{"formula": "GaNiMo", "sg": "Imma", "xc": "r²SCAN", "interband ε2 (3 eV)": 16, "interband ε2 (5 eV)": 8.0}